{"compound": "Fe3B2", "space_group": "P4/mbm", "method": "DFT-r2SCAN", "unit cell volume (Z = 2) [Å³]": 88.20, "volume per atom [Å³]": 8.820}
{"compound": "Ga2 Lu1 Ni1", "space_group": "Cmcm, #63", "method": "DFT-r2SCAN", "unit cell volume (Z = 4) [Å³]": 259.7}
{"compound": "Ce1 H2 O6 P2", "space_group": "P-3m1, #164", "method": "r2SCAN+rVV10", "unit cell volume (11 atoms) [Å³]": 148.4}
{"compound": "MnP-type palladium monogermanide", "method": "PET-OMAD-S (machine-learned potential)", "unit cell volume (8 atoms) [Å³]": 126.5, "volume per atom [Å³]": 15.81}
{"compound": "Ca3Al2As4", "space_group": "C2/c", "method": "r2SCAN+rVV10", "unit cell volume [Å³]": 860.8, "number of atoms in the cell": 36}
{"compound": "ordered CdS0.5Se0.5", "space_group": "R-3m, #166", "method": "PET-OMAD-S (machine-learned potential)", "unit cell volume (hexagonal axes, 12 atoms) [Å³]": 252.4}
{"compound": "Co12 Mn2 P7", "space_group": "P-6, #174", "method": "DFT-r2SCAN", "unit cell volume (21 atoms) [Å³]": 231.8, "volume per atom [Å³]": 11.04}
{"compound": "Cd1 Cu2 Pb1 S1 Te3", "space_group": "Cm, #8", "method": "DFT (LDA)", "unit cell volume (16 atoms) [Å³]": 434.6, "volume per atom [Å³]": 27.16}
{"compound": "Pb1 Pt1 Se1 Te1", "space_group": "P4/mmm, #123", "method": "PET-OMAD-S (machine-learned potential)", "unit cell volume [Å³]": 95.51, "number of formula units Z": 1}
{"compound": "Al1 Cu2 Zr1", "space_group": "P4/mmm, #123", "method": "DFT-r2SCAN", "unit cell volume [Å³]": 59.88, "number of atoms in the cell": 4}
{"compound": "ordered AgAl0.5In0.5STe", "space_group": "C2, #5", "method": "PET-MAD-S 1.6 (machine-learned potential)", "unit cell volume (16 atoms) [Å³]": 435.2, "volume per atom [Å³]": 27.20}
{"compound": "Fe2 Ni1 Ru1", "space_group": "P4/mmm, #123", "method": "DFT-PBEsol", "unit cell volume (4 atoms) [Å³]": 46.20}
{"compound": "In1 Rb1 Se3 Yb1", "space_group": "Cmcm, #63", "method": "r2SCAN+rVV10", "unit cell volume [Å³]": 732.0, "number of formula units Z": 4}
{"compound": "Cu1 Lu1 Si1", "space_group": "P6_3mc, #186", "method": "DFT-HSE06", "unit cell volume [Å³]": 105.0, "number of atoms in the cell": 6}
{"compound": "RbAu(IO3)4", "space_group": "C2", "method": "DFT-PBE", "unit cell volume (36 atoms) [Å³]": 666.7}
{"compound": "Fr5HF4", "space_group": "I4/m", "method": "DFT-HSE06", "unit cell volume [Å³]": 614.8, "number of formula units Z": 2}